Simulation summary

PdRuMoO6 [P1] was studied in r²SCAN, where its magnetic moment equals 0.03 μB/formula unit.
Within r²SCAN, AlCrVTe₄ (aluminum chromium vanadium telluride) [Pmc2₁, No. 26] (remark: the magnetic order is undecided) is found to have a total spin moment of 3.00 μB/formula unit.
Within r²SCAN, HfIrAs (hafnium iridium arsenide) [Pnma, No. 62] is found to have a magnetic moment of 0.00 μB per formula unit.
Within r²SCAN, the Fe-Pd compound FePd₃ [R3̄m, No. 166] is found to have a magnetic moment per formula unit of 4.41 μB.
Na₂Fe₂MoO₅ (sodium iron molybdenum oxide) [P1̄, No. 2] was studied in r2SCAN+U, where its magnetic moment equals 9.0 μB per formula unit.
Within r²SCAN, MnFeCo2 [Fm-3m] is found to have a net magnetic moment of 9.09 μB per formula unit.
Within LDA, the W-Mn-Al compound WMn₂Al [P4/mmm, No. 123] (remark: doubtful) is found to have a net magnetisation of 0.00 μB per formula unit.
Within r²SCAN, Zn₅Ga₁₂O₂N₁₄ [Pnnm, No. 58] is found to have a net magnetisation of 0.00 μB per formula unit.
LaNiZnSi2 [I-4m2] was studied in r²SCAN, where its magnetic moment equals 0.00 μB per formula unit.
the La-Pt-In compound LaPtIn [P6̄2m, No. 189] was studied in r²SCAN, where its net magnetic moment equals 0.00 μB/formula unit.
Within r2SCAN+U, Mg4NiO5 [I4/m] is found to have a magnetic moment of 0.00 μB per formula unit.
Within GGA-PBEsol, Cs₂ThCl₆ (cesium thorium chloride) [Fm3̄m, No. 225] is found to have a net moment of 0.00 μB/formula unit.
Within WC, Ba₂CrTaSO₅ [I4mm, No. 107] (remark: not the ground state) is found to have a magnetic moment of 3.0 μB per formula unit.
CuFeI4 [I-4] was studied in HSE (remark: not the ground state), where its magnetic moment per formula unit equals 5.00 μB.
Within r2SCAN+rVV10, Y₄FeAs₄O [Pc, No. 7] is found to have a total spin moment of 0.00 μB/formula unit.
V₅Ru₆Sb (vanadium ruthenium antimonide) [C2/m, No. 12] was studied in r²SCAN, where its net magnetisation per formula unit equals 0.00 μ_B.
Ni₂Mo₃O₈ (nickel molybdenum oxide) [P6₃mc, No. 186] was studied in HSE (remark: doubtful: a label or description may not fit the structure that was computed; other calculations of this phase find no net moment), where its net moment equals 4.00 μB/formula unit.
Within GGA-PBEsol, the Ta-V-Cr-Co compound Ta₆V₂CrCo₃ [Immm, No. 71] (remark: another spin order may be lower) is found to have a net magnetisation per formula unit of 1.60 μ_B.
Within HSE06+D3, Th₂SiTe₂ [R3̄m, No. 166] is found to have a net magnetisation of 0.00 μB per formula unit.
the Zr-Ru-Pd compound Zr₂RuPd₂ [I4/mmm, No. 139] was studied in r²SCAN, where its total magnetic moment equals 0.00 μB per formula unit.
Within r²SCAN, Ba₂CaH₆ (barium calcium hydride) [P3̄, No. 147] is found to have a total magnetic moment of 0.00 μB/formula unit.
Within HSE, Pt₂VMo₂Se₁₀ (platinum vanadium molybdenum selenide) [P3̄m1, No. 164] (remark: another spin order may be lower) is found to have a total magnetic moment of 1.03 μB per formula unit.
AgCu₃Pd₄O₁₂ (silver copper palladium oxide) [Im3̄, No. 204] was studied in r2SCAN+U, where its net magnetic moment equals 0.00 μB/formula unit.
Ta₄ON₄ [I4/m, No. 87] was studied in r²SCAN, where its net moment per formula unit equals 0.00 μB.